Computed values

Within PET-OMat-S (machine-learned potential), ordered AlSb₀.₅P₀.₅ in P4̄m2, no. 115 is found to have a formation energy referenced to the F4̄3m phases of AlP and AlSb of 66.34 meV per atom.